First-principles data

| Formula | Space group | Functional | Result |
|---|---|---|---|
| tetragonal Rb2CrI4 | I4/mmm, tetragonal | HSE | maximum magnitude of the atomic-sphere moment μ(Cr) 3.81 Bohr magnetons |
| rhombohedral Ti2N | R-3m, rhombohedral | HSE | maximum magnitude of the atomic-sphere moment μ(Ti) 0.33 Bohr magnetons |
| trigonal RbPuVCl6 | P-31c, trigonal | HSE | maximum magnitude of the atomic-sphere moment μ(Pu) 4.70 Bohr magnetons; maximum magnitude of the atomic-sphere moment μ(V) 2.50 Bohr magnetons |
| monoclinic NaCo2F6 | C2/m, monoclinic | HSE | maximum magnitude of the atomic-sphere moment μ(Co) 2.97 Bohr magnetons; maximum magnitude of the atomic-sphere moment μ(F) 0.14 Bohr magnetons |